DFT results

Crystal; Space group; System; Method; Remark; Calculated bandgap [eV]
RuSr₂BO₆; Fm3̄m; -; PBEsol; not the ground state; 0.0
Sn₁₂GdSr₂NaO₁₆; Pm; -; r2SCAN; -; 2.0
Co₂GeS₄; Fd3̄m; -; HSE06; -; 0.0
zirconium orthogermanate; Cmmm; -; HSE06; -; 3.1
CoCr₂P₃; Pm; -; r2SCAN; -; 0.0
ScBa₂O₃F; P4/nmm; -; HSE06; -; 5.0
BiAgFr₂Br₆; Fm3̄m; -; HSE06; -; 2.1
Hf5Co; Cmmm; on the lattice of Nb5Co; LDA; -; 0.0